Calculated properties

Q: What does r²SCAN give for CuLaBaSi3 (Fmmm)?
A: The elastic modulus c44 is 46.3 GPa, the elastic modulus c55 is 61.8 GPa and the elastic modulus c66 is 54.7 GPa.

Task: estimate the r2SCAN shifted to the HSE06 gap result for Cd2CuK3F9 (C2/m).
Answer: photon energy hν at the 1 per micron onset of direct absorption 5.20 eV, theoretical energy difference ΔE (absorption onset minus band gap) 1.12 eV, photon energy hν at the 10 per micron onset of direct absorption 6.61 eV, direct-transition absorption coefficient α(589 nm) 0.00 per μm and ideal solar cell efficiency η (thickness L = 0.5 μm, direct absorption) 0.0 %

Q: What does r²SCAN give for the Mössbauer hyperfine parameters of 237Np in NpBe2TlCl8 (R-3)?
A: The Np isomer shift δ (vs. NpAl2) is 31 mm/s.

Q: What does HSE give for Na3CO3Cl (R-3c)?
A: The theoretical minimum direct band gap is 6.07 eV and the theoretical band gap including spin-orbit coupling is 6.07 eV.